## monoclinic Fe6N (space group No. 12)
DFT-r2SCAN results
volume per atom: 11.1 Å³ per atom

## monoclinic RbBiP2O7 (space group No. 8)
DFT-r2SCAN results
r2SCAN high-frequency relative permittivity: 2.86

## RbCuMnF6 (space group P-4m2)
r2SCAN+U results
E_f: -2.53 eV per atom

## trigonal PtAuPbBi (space group No. 156)
DFT-r2SCAN results
density: 13.87 g/cm³
energy relative to the most stable decomposition products: 24 meV atom⁻¹
cohesive energy: 3.73 eV per atom
D(EF): 0.47 per eV per atom

## tetragonal AgIF4 (space group No. 140)
DFT-r2SCAN results
r2SCAN high-frequency relative permittivity: 3.17

## tetragonal ThAu2Al2 (space group No. 139)
DFT-r2SCAN results
magnetization M: 0.00 μ_B/atom

## CsMnCrI6 (space group C2)
r2SCAN+U results
magnetization M: 0.89 μ_B/atom

## orthorhombic Cs4ZnO3 (space group No. 41)
DFT-r2SCAN results
theoretical bandgap: 1.94 eV